Computed values

## Au3Ba8Si43 [R32]
r²SCAN results
energy above the convex hull: 25 meV per atom
E_coh per atom: 4.45 eV per atom
DOS at EF: 0.37 per eV per atom
γ_band: 47.5 mJ/(mol K²)
ρ: 4.27 g cm⁻³
formation energy E_f calculated with spin–orbit coupling (SOC): -0.251 eV per atom

## PtSr2Si3 [Fmmm]
r²SCAN results
energy above the convex hull: 0.0 meV per atom
E_coh per atom: 4.70 eV per atom
DOS at EF: 0.35 per eV per atom
γ_band: 5.04 mJ/(mol K²)
ρ: 5.45 g cm⁻³
formation energy E_f calculated with spin–orbit coupling (SOC): -0.810 eV per atom

## NaLi2Ru6O12 [P-6]
r²SCAN results
energy above the convex hull: 46 meV per atom
E_coh per atom: 4.93 eV per atom
DOS at EF: 0.32 per eV per atom
γ_band: 15.8 mJ/(mol K²)
ρ: 6.57 g cm⁻³

## GaZn12Ag3 [P4/mmm]
r²SCAN results
energy above the convex hull: 60 meV per atom
E_coh per atom: 1.79 eV per atom
DOS at EF: 0.30 per eV per atom
γ_band: 11.5 mJ/(mol K²)
ρ: 8.19 g cm⁻³

## Al3CoZr2 [P63/mmc]
r²SCAN results
energy above the convex hull: 3 meV per atom
E_coh per atom: 5.04 eV per atom
DOS at EF: 0.41 per eV per atom
γ_band: 5.88 mJ/(mol K²)
ρ: 5.37 g cm⁻³

## Bi5O2S5 [C2/m]
r²SCAN results
energy above the convex hull: 134 meV per atom
E_coh per atom: 3.20 eV per atom
DOS at EF: 0.22 per eV per atom
γ_band: 6.2 mJ/(mol K²)
ρ: 7.45 g cm⁻³
formation energy E_f calculated with spin–orbit coupling (SOC): -0.424 eV per atom

## AuV2TaN [P4/mmm]
r²SCAN results
energy above the convex hull: 20 meV per atom
E_coh per atom: 5.80 eV per atom
DOS at EF: 0.53 per eV per atom
γ_band: 6.20 mJ/(mol K²)
ρ: 11.98 g cm⁻³
formation energy E_f calculated with spin–orbit coupling (SOC): -0.722 eV per atom

## Tl7Sb2 [Im-3m]
r2SCAN+rVV10 results
energy above the convex hull: 7 meV per atom
E_coh per atom: 2.48 eV per atom
DOS at EF: 0.39 per eV per atom
γ_band: 8.19 mJ/(mol K²)
ρ: 10.4 g cm⁻³
formation energy E_f calculated with spin–orbit coupling (SOC): -0.005 eV per atom
measured: density 10.67 g/cm³ (single crystal, X-ray diffraction)

## GaTi3 [Pmmn]
r²SCAN results
energy above the convex hull: 3 meV per atom
E_coh per atom: 4.57 eV per atom
DOS at EF: 0.67 per eV per atom
γ_band: 6.28 mJ/(mol K²)
ρ: 5.45 g cm⁻³

## ZnIrNiFe [I-4m2]
r²SCAN results
energy above the convex hull: 10 meV per atom
E_coh per atom: 4.70 eV per atom
DOS at EF: 0.36 per eV per atom
γ_band: 3.40 mJ/(mol K²)
ρ: 12.22 g cm⁻³
formation energy E_f calculated with spin–orbit coupling (SOC): -0.209 eV per atom

## Ba4Pd3Au [Pmm2]
r²SCAN results
energy above the convex hull: 3 meV per atom
E_coh per atom: 3.62 eV per atom
DOS at EF: 0.42 per eV per atom
γ_band: 7.84 mJ/(mol K²)
ρ: 7.03 g cm⁻³
formation energy E_f calculated with spin–orbit coupling (SOC): -0.633 eV per atom

## Al5CuFe4 [P4/mmm]
r²SCAN results
energy above the convex hull: 40 meV per atom
E_coh per atom: 4.26 eV per atom
DOS at EF: 0.37 per eV per atom
γ_band: 8.8 mJ/(mol K²)
ρ: 5.66 g cm⁻³

## Ag2P3O9 [P63/mcm]
r²SCAN results
energy above the convex hull: 3 meV per atom
E_coh per atom: 4.73 eV per atom
DOS at EF: 0.21 per eV per atom
γ_band: 7.0 mJ/(mol K²)
ρ: 4.07 g cm⁻³

## Bi2Sc3 [P4/m]
r2SCAN+rVV10 results
energy above the convex hull: 43 meV per atom
E_coh per atom: 4.26 eV per atom
DOS at EF: 0.72 per eV per atom
γ_band: 8.50 mJ/(mol K²)
ρ: 7.13 g cm⁻³
formation energy E_f calculated with spin–orbit coupling (SOC): -0.689 eV per atom

## IrBa2O6 [P63mc]
r²SCAN results
energy above the convex hull: 73 meV per atom
E_coh per atom: 4.90 eV per atom
DOS at EF: 0.38 per eV per atom
γ_band: 7.92 mJ/(mol K²)
ρ: 7.08 g cm⁻³
formation energy E_f calculated with spin–orbit coupling (SOC): -1.776 eV per atom

## Sr6P3F [Cmc21]
r2SCAN+rVV10 results
energy above the convex hull: 103 meV per atom
E_coh per atom: 3.83 eV per atom
DOS at EF: 0.33 per eV per atom
γ_band: 7.7 mJ/(mol K²)
ρ: 3.40 g cm⁻³

## MoFe2Rh5 [I4/mmm]
r²SCAN results
energy above the convex hull: 77 meV per atom
E_coh per atom: 5.44 eV per atom
DOS at EF: 0.65 per eV per atom
γ_band: 12.24 mJ/(mol K²)
ρ: 11.03 g cm⁻³

## In5MgCa [P4/mmm]
r²SCAN results
energy above the convex hull: 51 meV per atom
E_coh per atom: 2.51 eV per atom
DOS at EF: 0.37 per eV per atom
γ_band: 6.09 mJ/(mol K²)
ρ: 5.77 g cm⁻³

## Al9Co4Sc11 [Cmmm]
r²SCAN results
energy above the convex hull: 0.0 meV per atom
E_coh per atom: 4.45 eV per atom
DOS at EF: 0.45 per eV per atom
γ_band: 25.4 mJ/(mol K²)
ρ: 3.76 g cm⁻³

## Ga4Pt2YGd [Amm2]
r²SCAN results
energy above the convex hull: 1 meV per atom
E_coh per atom: 4.85 eV per atom
DOS at EF: 0.35 per eV per atom
γ_band: 6.56 mJ/(mol K²)
ρ: 10.29 g cm⁻³
formation energy E_f calculated with spin–orbit coupling (SOC): -0.987 eV per atom

## In3MgSc2 [Cmmm]
r²SCAN results
energy above the convex hull: 39 meV per atom
E_coh per atom: 3.27 eV per atom
DOS at EF: 0.61 per eV per atom
γ_band: 8.70 mJ/(mol K²)
ρ: 5.71 g cm⁻³

## La3BaS4 [P63/mmc]
r2SCAN+rVV10 results
energy above the convex hull: 26 meV per atom
E_coh per atom: 5.84 eV per atom
DOS at EF: 0.48 per eV per atom
γ_band: 9.04 mJ/(mol K²)
ρ: 5.30 g cm⁻³

## AlPtNd [Pnma]
r²SCAN results
remark: 4f levels left out
energy above the convex hull: 0.0 meV per atom
DOS at EF: 0.59 per eV per atom
γ_band: 4.20 mJ/(mol K²)
ρ: 9.69 g cm⁻³
formation energy E_f calculated with spin–orbit coupling (SOC): -1.131 eV per atom

## Mo5V6As [Immm]
r²SCAN results
energy above the convex hull: 90 meV per atom
E_coh per atom: 5.10 eV per atom
DOS at EF: 0.59 per eV per atom
γ_band: 16.8 mJ/(mol K²)
ρ: 8.37 g cm⁻³

## Ga3NiTi2 [Pmm2]
r²SCAN results
energy above the convex hull: 74 meV per atom
E_coh per atom: 4.21 eV per atom
DOS at EF: 0.42 per eV per atom
γ_band: 5.88 mJ/(mol K²)
ρ: 6.90 g cm⁻³

## Mg4PdPtGe2 [P-6m2]
r²SCAN results
energy above the convex hull: 47 meV per atom
E_coh per atom: 3.57 eV per atom
DOS at EF: 0.21 per eV per atom
γ_band: 4.00 mJ/(mol K²)
ρ: 6.38 g cm⁻³
formation energy E_f calculated with spin–orbit coupling (SOC): -0.515 eV per atom

## Zn4Mg8Y [I4/mmm]
r²SCAN results
energy above the convex hull: 7 meV per atom
E_coh per atom: 1.97 eV per atom
DOS at EF: 0.31 per eV per atom
γ_band: 9.5 mJ/(mol K²)
ρ: 3.53 g cm⁻³

## MnZr2Se4 [C2/m]
r²SCAN results
energy above the convex hull: 11 meV per atom
E_coh per atom: 4.92 eV per atom
DOS at EF: 0.30 per eV per atom
γ_band: 5.04 mJ/(mol K²)
ρ: 5.89 g cm⁻³

## Zn4Pt3Sr2 [Cmce]
r²SCAN results
energy above the convex hull: 69 meV per atom
E_coh per atom: 3.60 eV per atom
DOS at EF: 0.35 per eV per atom
γ_band: 7.47 mJ/(mol K²)
ρ: 9.85 g cm⁻³
formation energy E_f calculated with spin–orbit coupling (SOC): -0.627 eV per atom

## BiIn5Mg6 [Immm]
r²SCAN results
energy above the convex hull: 52 meV per atom
E_coh per atom: 2.16 eV per atom
DOS at EF: 0.36 per eV per atom
γ_band: 10.2 mJ/(mol K²)
ρ: 5.48 g cm⁻³
formation energy E_f calculated with spin–orbit coupling (SOC): -0.115 eV per atom

## Au2Pd3Mg2 [C2/m]
r²SCAN results
energy above the convex hull: 60 meV per atom
E_coh per atom: 3.74 eV per atom
DOS at EF: 0.35 per eV per atom
γ_band: 5.74 mJ/(mol K²)
ρ: 11.23 g cm⁻³
formation energy E_f calculated with spin–orbit coupling (SOC): -0.522 eV per atom

## AlTa4B10 [P6/mmm]
r²SCAN results
energy above the convex hull: 93 meV per atom
E_coh per atom: 7.04 eV per atom
DOS at EF: 0.22 per eV per atom
γ_band: 8.0 mJ/(mol K²)
ρ: 10.53 g cm⁻³
formation energy E_f calculated with spin–orbit coupling (SOC): -0.549 eV per atom